DFT results

compound  space group  theory  result
calcium platinum fluoride (CaPtF6)  R-3, rhombohedral  r²SCAN0  cell volume (hexagonal axes, 24 atoms) 358.1 Å³
zirconium cadmium nitride (Zr3Cd3N)  Fd-3m, cubic  r²SCAN+rVV10  cell volume (112 atoms) 2036 Å³
Sc-Ir-Cu-In compound Sc4IrCu2In  C2/m, monoclinic  SevenNet-l3i5 (machine-learned potential)  cell volume 299.3 Å³; number of atoms in the cell 16
Hg3S2Se  P3m1, trigonal  PET-OMAD-S (machine-learned potential)  cell volume (Z = 1) 158.7 Å³
cadmium tin selenide (CdSn2Se3)  P-3m1, trigonal  DFT (r2SCAN)  cell volume (6 atoms) 155.4 Å³; volume per atom 25.90 Å³
Al-Zn compound Al3Zn  Pm-3m, cubic  PET-OMat-S (machine-learned potential)  cell volume (Z = 1) 65.06 Å³
LiAu2SbI6  P4/m, tetragonal  PBE+D3(BJ)  cell volume (Z = 1) 341.2 Å³
sodium magnesium iodide (Na2MgI4)  I-4, tetragonal  DFT (r2SCAN)  cell volume 612.6 Å³; number of formula units Z 2
Al2NP  P3m1, trigonal  DFT (PBEsol)  cell volume 59.75 Å³; number of formula units Z 1
titanium lead carbide (Ti4PbC3)  R-3m, rhombohedral  DFT (r2SCAN)  cell volume (hexagonal axes, 24 atoms) 307.9 Å³; volume per atom 12.83 Å³
ZnYSn2  I4/mmm  DFT (PBEsol)  cell volume 179.7 Å³; number of atoms in the cell 8
Y3CoSi4  P-62c  DFT (r2SCAN)  cell volume (Z = 2) 325.9 Å³
Ba-Sr compound BaSr  Cmmm, orthorhombic  DFT (PBEsol)  cell volume 217.9 Å³; number of formula units Z 2
uranium hafnium zirconium nitride (U3Hf2ZrN6)  C2/m, monoclinic  DFT (r2SCAN)  cell volume (24 atoms) 316.1 Å³; volume per atom 13.17 Å³
calcium aluminum telluride (CaAl2Te4)  I422, tetragonal  hybrid DFT (HSE06)  cell volume 443.2 Å³; number of atoms in the cell 14
sodium calcium holmium hydride (NaCaHoH6)  P-6, hexagonal  DFT (r2SCAN)  cell volume 100.2 Å³; number of atoms in the cell 9